First-principles data

Task: estimate the G0W0@r²SCAN result for CaV3O5 [Cmcm] (start: r²SCAN).
Answer: exchange splitting of the conduction band minimum from G0W0 on top of r2SCAN 0.00 eV and quasiparticle spin splitting of the VB edge in r²SCAN-based G_0W_0 0.00 eV